Ni2PtO4 (nickel platinum oxide) (P4_122, #91)
functional: a test of r²SCAN+U's magnetic order (no splitting calculated)
remark: not an altermagnet
mean altermagnetic splitting in HSE06: 0.000 eV

MnFeF6 (C2/c)
functional: HSE06
mean altermagnetic splitting in HSE06: 0.071 eV